Computed values

According to r2SCAN meta-GGA, NiCu₃ intermetallic in #47 has a highest phonon energy of 35 meV.
According to PBEsol with spin–orbit coupling, HfAsS in #71 has a highest phonon energy of 41 meV.
At the r2SCAN meta-GGA level, DyNiIn₂ intermetallic in #63 shows a highest phonon energy of 25 meV.
According to r2SCAN meta-GGA, the scandium silicide ScSi₂ in #141 has a highest phonon energy of 56 meV.
According to PBEsol with spin–orbit coupling, the lanthanum platinum germanide LaPtGe in #109 has a highest phonon energy of 30 meV.